First-principles data

## Ag(PF6)2 (P-1)
r²SCAN+rVV10 results
layer net moment: 1 μB per formula unit
layer thickness between outermost nuclei: 6.75 Å
layer spacing in the crystal: 7.81 Å
shortest contact between layers: 2.83 Å

## NaCaSiO3(OH) (P2_1), conduction electrons
HSE06 + SOC results
highest power factor over relaxation time (300 K): 2.8 ×10¹⁰ W/(m K² s)
highest power factor over relaxation time (600 K): 8.0 ×10¹⁰ W/(m K² s)
highest power factor over relaxation time (900 K): 14 ×10¹⁰ W/(m K² s)

## Ag6SnF12 (R-3)
r2SCAN meta-GGA results
remark: without LO-TO splitting
highest zone-center phonon: 558 cm-1

## VMnRu (I4mm)
r2SCAN meta-GGA results
absorption of a small sphere in water (400 to 700 nm): 7.9 μm²/μm³
absorption of a small sphere in water (700 to 1350 nm): 2.5 μm²/μm³

## MoRuP2 (P63/mmc), (11-28) surface
r2SCAN meta-GGA results
work function: 4.78 eV

## Ag8Cu (C2/m), (100)-plane biaxial strain: +4.5%
r2SCAN meta-GGA results
density of states within about 0.2 eV of the Fermi level: 0.260 states/eV per atom
energy relative to the unstrained cell: 30.07 meV/atom
mean in-plane stress, positive in tension: 5.913 GPa

## BaSrAg2P2 (P-3m1)
HSE06 hybrid DFT results
calculated least direct gap: 1.08 eV
calculated band gap with spin-orbit coupling: 0.71 eV

## BaSrTe2 (P4/mmm)
r²SCAN+rVV10 results
highest phonon frequency: 154 cm-1
highest longitudinal phonon frequency at gamma: 154 cm-1
mean phonon frequency: 88 cm-1
Debye temperature of the mean phonon frequency: 169 K
widest phonon gap: 0 cm-1
zero point energy: 16.4 meV/atom

## Zn3MnVN4 (P1)
r2SCAN meta-GGA results
volume: 11.5 Å³/atom

## CmCoH6 (R-3m)
r2SCAN meta-GGA results
nearest neighbours (Co–H): 1.51 Å
nearest neighbours (Cm–H): 2.42 Å

## C12H32N2O9 (C2)
r²SCAN + SOC results
valence spin splitting: 0.00 meV
conduction spin splitting: 0.00 meV

## As4Te4SeS (P2/m)
r²SCAN+D3(BJ) results
lowest optical phonon at the zone centre (negative if imaginary): 15.27 cm⁻¹

## BaIrGe (P4/nmm), -3% biaxial strain in the (001) plane
DFT-LDA results
calculated band gap: 0.00 eV

## Fr2RbAmF6 (R-3m)
r2SCAN meta-GGA results
field gradient Vzz (F): 0.46 ×10²¹ V/m²
field gradient's asymmetry (F): 0.32

## Y3P (P63/mmc)
DFT (PBEsol) results
remark: the magnetic order is undecided
largest atomic moment: 0.36 μB
magnetisation: 0.10 T
size of the spin polarisation at Fermi level: 6 %
lead of parallel spins over the best other order: 1 meV per magnetic atom

## Ca2ScRuO6 (P2_1/c), (10-1)-oriented surface, top layer O, then O and O, from the bulk band edges
r2SCAN meta-GGA results
surface ionization energy: 5.47 eV